Simulation summary

Compound & Symmetry & Theory & Unscreened intraband plasma energy [eV] & Minimum unscreened ħω_p over polarizations [eV] & Position of the lowest plasmon resonance [eV] & Solar absorptance of an opaque sample [%] & Luminous transmittance T_lum for a 10 nm thin film [%] & Hyperbolic bandwidth [eV] \\
\hline
TbZrSb & I4/mmm, No. 139 & r²SCAN+rVV10 & 3.29 & 2.64 & 16.22 & 50 & 33 & 0.00 \\